{"formula": "ordered ZnSiAs0.5P1.5", "sg": "C2", "xc": "HSE06 + SOC", "Seebeck coefficient S (undoped, DOS scattering, 900 K) [μV K⁻¹]": -223}
{"formula": "MoN(10-13)", "sg": "P63/mmc", "xc": "r²SCAN", "workfunction [eV]": 3.9, "measured": "MoN (phase not stated): work function 5.33 eV (capacitor top electrode material)"}
{"formula": "ordered HgS0.75Se0.25", "sg": "I4/mmm", "case": "in the Cd4S3Se lattice", "xc": "PET-MAD-S 1.6 (machine-learned potential)", "lowest zone-centre optic mode frequency (negative when imaginary) [cm^-1]": 43.13}
{"formula": "Ba2SrY2Cu2PtO10", "sg": "C2/m", "xc": "r2SCAN+U", "magnitude of the Cu spin magnetic moment with spin-orbit coupling [Bohr magnetons]": 0.64}